First-principles data

| Formula | Symmetry | Case | Functional | Remark | Plasma energy from the DMFT conductivity integrated up to 0.5 eV [eV] |
|---|---|---|---|---|---|
| CrO3Ti | C2 | double counting: following, bands: r2scan, kelvin: 600, wavelength: 633 | r2SCAN+DMFT at 600 K with no U on the anions, paramagnetic, from the conductivity under 0.5 eV | as a metal, which may be false | 2.06 |